At the r²SCAN level, MgNiAs [R-3m] shows an average interband ε₂ between 800 and 2500 nm of 12.

At the r²SCAN level, praseodymium hexaboride [Pm-3m, No. 221] shows an average interband ε₂ between 800 and 2500 nm of 1.8.

According to r²SCAN, Zr4C2S [R-3m] has an average interband ε₂ between 800 and 2500 nm of 31.

At the r²SCAN level, CaLa2PdIn3Ge2 [Amm2, No. 38] shows an average interband ε₂ between 800 and 2500 nm of 25.